Simulation summary

With r2SCAN, we obtain for CuInW2O8 (C2/c) (at 600 K) a force from third-order IFCs as % of that from second-order IFCs at classical thermal displacements of 21, a percent of heat-carrying phonon scattering due to four-phonon processes of 20 and a 100 × κ_C/(κ_P + κ_C) of 31.
With r2SCAN+rVV10, we obtain for Ba2SrBi2 (P-3m1) (at 300 K) a force from third-order IFCs as % of that from second-order IFCs at classical thermal displacements of 20, a percent of heat-carrying phonon scattering due to four-phonon processes of 9 and a 100 × κ_C/(κ_P + κ_C) of 8.
With r2SCAN, we obtain for Ba3Cu2O5 (Immm) (at 300 K) a force from third-order IFCs as % of that from second-order IFCs at classical thermal displacements of 18, a percent of heat-carrying phonon scattering due to four-phonon processes of 5 and a 100 × κ_C/(κ_P + κ_C) of 6.
With r2SCAN, we obtain for Ba5Zn2(BO3)4F2 (C2/c) (at 300 K) a force from third-order IFCs as % of that from second-order IFCs at classical thermal displacements of 16, a percent of heat-carrying phonon scattering due to four-phonon processes of 18 and a 100 × κ_C/(κ_P + κ_C) of 35.
With r2SCAN+U, we obtain for MgFeV(P2O7)2 (P1) (at 600 K) a force from third-order IFCs as % of that from second-order IFCs at classical thermal displacements of 19, a percent of heat-carrying phonon scattering due to four-phonon processes of 23 and a 100 × κ_C/(κ_P + κ_C) of 37.
With r2SCAN, we obtain for InGaS2 (I4/mcm) (at 300 K) a force from third-order IFCs as % of that from second-order IFCs at classical thermal displacements of 18, a percent of heat-carrying phonon scattering due to four-phonon processes of 29 and a 100 × κ_C/(κ_P + κ_C) of 8.
Calculations on sodium pyrosulfate (P-1) (at 300 K) with r2SCAN yield a force from third-order IFCs as % of that from second-order IFCs at classical thermal displacements of 14.
With r2SCAN+U+rVV10, we obtain for NiO2 (R-3m) (at 600 K) a force from third-order IFCs as % of that from second-order IFCs at classical thermal displacements of 16, a percent of heat-carrying phonon scattering due to four-phonon processes of 8 and a 100 × κ_C/(κ_P + κ_C) of 0.00.
With r2SCAN, we obtain for Nd4N2Se3 (C2/c) (at 300 K) a force from third-order IFCs as % of that from second-order IFCs at classical thermal displacements of 16, a percent of heat-carrying phonon scattering due to four-phonon processes of 12 and a 100 × κ_C/(κ_P + κ_C) of 10.
With r2SCAN, we obtain for MgPtF6 (R-3) (at 300 K) a force from third-order IFCs as % of that from second-order IFCs at classical thermal displacements of 16, a percent of heat-carrying phonon scattering due to four-phonon processes of 8 and a 100 × κ_C/(κ_P + κ_C) of 3.
Calculations on Ba2CuO3 (Immm) (at 300 K) with r2SCAN yield a force from third-order IFCs as % of that from second-order IFCs at classical thermal displacements of 19, a percent of heat-carrying phonon scattering due to four-phonon processes of 5 and a 100 × κ_C/(κ_P + κ_C) of 3.
With r2SCAN, we obtain for Nd2MoO4(SeO3)2 (P-1) (at 300 K) a force from third-order IFCs as % of that from second-order IFCs at classical thermal displacements of 15, a percent of heat-carrying phonon scattering due to four-phonon processes of 9 and a 100 × κ_C/(κ_P + κ_C) of 12.
Calculations on Ca2AsI (R-3m) (at 600 K) with r2SCAN+rVV10 yield a force from third-order IFCs as % of that from second-order IFCs at classical thermal displacements of 27, a percent of heat-carrying phonon scattering due to four-phonon processes of 22 and a 100 × κ_C/(κ_P + κ_C) of 10.
With r2SCAN, we obtain for V5Te4 (C2/m) (at 600 K) a force from third-order IFCs as % of that from second-order IFCs at classical thermal displacements of 23, a percent of heat-carrying phonon scattering due to four-phonon processes of 7 and a 100 × κ_C/(κ_P + κ_C) of 3.
Calculations on Mg6MnVO8 (P4/mmm) (at 300 K) with r2SCAN+U yield a force from third-order IFCs as % of that from second-order IFCs at classical thermal displacements of 13 and a percent of heat-carrying phonon scattering due to four-phonon processes of 8.
Calculations on olivine-type CaYbInS4 (at 600 K) with r2SCAN+rVV10 yield a force from third-order IFCs as % of that from second-order IFCs at classical thermal displacements of 30, a percent of heat-carrying phonon scattering due to four-phonon processes of 16 and a 100 × κ_C/(κ_P + κ_C) of 10.
With r2SCAN+U, we obtain for NiPtGeO6 (P-31c) (at 600 K) a force from third-order IFCs as % of that from second-order IFCs at classical thermal displacements of 18, a percent of heat-carrying phonon scattering due to four-phonon processes of 6 and a 100 × κ_C/(κ_P + κ_C) of 6.
Calculations on Sr3Pd2O6 (C2/c) (at 300 K) with r2SCAN yield a force from third-order IFCs as % of that from second-order IFCs at classical thermal displacements of 16, a percent of heat-carrying phonon scattering due to four-phonon processes of 5 and a 100 × κ_C/(κ_P + κ_C) of 7.
Calculations on 1T-ZrTe2 (P-3m1) (at 300 K) with r2SCAN+rVV10 yield a force from third-order IFCs as % of that from second-order IFCs at classical thermal displacements of 19, a percent of heat-carrying phonon scattering due to four-phonon processes of 5 and a 100 × κ_C/(κ_P + κ_C) of 1.
Calculations on MnCr2Se3S (Cm) (at 600 K) with r2SCAN yield a force from third-order IFCs as % of that from second-order IFCs at classical thermal displacements of 24, a percent of heat-carrying phonon scattering due to four-phonon processes of 11 and a 100 × κ_C/(κ_P + κ_C) of 9.
Calculations on Sn3Ge (P-4m2) (at 600 K) with r2SCAN yield a force from third-order IFCs as % of that from second-order IFCs at classical thermal displacements of 23, a percent of heat-carrying phonon scattering due to four-phonon processes of 25 and a 100 × κ_C/(κ_P + κ_C) of 1.
Calculations on ilmenite-type zinc metatitanate (at 300 K) with r2SCAN yield a force from third-order IFCs as % of that from second-order IFCs at classical thermal displacements of 15, a percent of heat-carrying phonon scattering due to four-phonon processes of 13 and a 100 × κ_C/(κ_P + κ_C) of 9.
Calculations on Ta2Co2AlSb (I-42d) (at 600 K) with r2SCAN yield a force from third-order IFCs as % of that from second-order IFCs at classical thermal displacements of 15, a percent of heat-carrying phonon scattering due to four-phonon processes of 3 and a 100 × κ_C/(κ_P + κ_C) of 3.
With r2SCAN, we obtain for NaNd3GeS7 (P63) (at 300 K) a force from third-order IFCs as % of that from second-order IFCs at classical thermal displacements of 17, a percent of heat-carrying phonon scattering due to four-phonon processes of 4 and a 100 × κ_C/(κ_P + κ_C) of 10.